Computed values

According to PET-OMat-S (machine-learned potential), tetragonal TiH2 has a unit-cell volume of 43.11 Å³ and a number of formula units Z of 2.
According to GGA-PBE, rock-salt ZrN (#225) has a volume of the conventional unit cell of 97.11 Å³ and a number of atoms in the cell of 8.
At the r2SCANh level, monoclinic BaTeO3 (#11) shows a cell volume V (10 atoms) of 186.6 Å³.
At the SevenNet-l3i5 (machine-learned potential) level, rhombohedral AlInPAs (#160) shows a unit cell volume (hexagonal axes) of 296.6 Å³ and a number of atoms in the cell of 12.
At the r2SCAN+SOC level, IrPt7 (Fm-3m) shows a unit cell volume of 485.4 Å³ and a number of atoms in the cell of 32.
According to GGA-PBE, AlV4C3 MAX phase has a unit cell volume (16 atoms) of 168.1 Å³ and a volume per atom of 10.51 Å³.
According to r2SCAN+rVV10, rhombohedral B2PSb (#160) has a unit-cell volume (hexagonal axes) of 355.0 Å³ and a number of atoms in the cell of 24.
At the r²SCAN level, tetragonal GaSbO4 (#109) shows a cell volume V of 258.0 Å³ and a number of formula units Z of 4.
According to GGA-PBEsol, C54 TiGe2 has a cell volume V (Z = 8) of 372.2 Å³.
At the MACE-MPA-0 (machine-learned potential) level, Zr2CoAuSn2 (R3m) shows a volume of the conventional unit cell (hexagonal axes, 18 atoms) of 380.0 Å³ and a volume per atom of 21.11 Å³.
At the PET-MAD-S 1.6 (machine-learned potential) level, GeSn5C2 (R3m) shows a cell volume V (hexagonal axes) of 532.6 Å³ and a number of formula units Z of 3.
According to MACE-MPA-0 (machine-learned potential), tetragonal NaO4Cl (#121) has a unit cell volume (12 atoms) of 172.8 Å³ and a volume per atom of 14.40 Å³.